Calculated properties

r²SCAN+rVV10 predicts that K2TlBi (Pbcm) has a ρλ figure of merit along the worst transport axis of 383 ×10⁻¹⁶ Ω m².
PBEsol+D3 predicts that CsCN (R3m) has a mean atomic volume of 23.4 Å^3/atom.
r²SCAN+rVV10 predicts that Mo4VSTe9 (Cm) has a V-site bond distance averaged over the first neighbor shell of 2.209 Å.
r²SCAN+U gives FeCr3(PO4)6 (P1) a spontaneous magnetization of 0.22 T and a degree of spin polarisation at the Fermi energy of 100 %.
DFT-HSE06 gives H at the N position in Al50N50 glass (remark: this method missed its lab check in oxides; a learned potential made the glass; only 2 of 6 sites gave a value) a σ of the vertical level E − EV over sites, q = +1 → +2 of 0.04 eV and a σ of the vertical level E − EV over sites, q = +1 → 0 of 0.10 eV.
r²SCAN, from the optical spectrum predicts that Mo6O3Br8 (Pm-3m) has a ħω_p (Drude) of 1.18 eV.
DFT-r2SCAN predicts that DyMn2 (Cmcm) has a C44 of 36.9 GPa, a C55 of 42.6 GPa and a C66 of 38.5 GPa.
r²SCAN with spin–orbit coupling gives holes in the valence band of Y3NTe3 (P21/c) a 300 K Seebeck coefficient when doped to 1e+18 carriers per cubic centimeter of 387 uV/K, a 300 K Seebeck coefficient when doped to 1e+19 carriers per cubic centimeter of 200 uV/K, a 300 K Seebeck coefficient when doped to 1e+20 carriers per cubic centimeter of 67 uV/K and a 300 K Seebeck coefficient when doped to 1e+21 carriers per cubic centimeter of 30 uV/K.
DFT-r2SCAN gives MgNbPd6 (P4/mmm) a density of states within about 0.2 eV of the Fermi energy of 0.392 states/eV per atom.
r²SCAN+rVV10 predicts that RbPuTe2 (P63/mmc) has an effective density of states in the valence band at 300 K of 1e+19 cm^-3, a splitting between the top valence band and the next same-spin band of 0.00 eV and a magnitude of the VBM offset between spin channels of 1.10 eV.
DFT-r2SCAN predicts that MgRh2Ga5 (Immm) has a L* (CIELAB colour) of 79, a CIE 1976 a* coordinate of 1, a color parameter b* of 4 and a C* of 4.
DFT-PBEsol gives Mg5MnS6 (C2/m) a directionally averaged hole effective mass (harmonic mean) of 0.615 m_0 and a max. atomic spin moment ms of 4.174 μ_B.
DFT-r2SCAN gives TiCrIrAl (F-43m) a spectral position of the reflectivity minimum of 480 nm and a dip reflectivity R_dip of 47 %.
DFT-r2SCAN predicts that YNiCuGa2 (I-4m2) has a shortest Cu–Ga bond length of 2.38 Å, a shortest Ni–Ga bond length of 2.38 Å and a shortest Y–Ga bond length of 3.16 Å.
DFT-r2SCAN predicts that BaSrZrSnO6 (F-43m) has a shortest Sn–O bond length of 2.05 Å, a shortest Zr–O bond length of 2.08 Å, a shortest Ba–O bond length of 2.92 Å and a shortest Sr–O bond length of 2.92 Å.
DFT-r2SCAN predicts that Hf2AuAl3 (R-3m) has a shortest Au–Al bond length of 2.62 Å and a shortest Hf–Al bond length of 3.08 Å.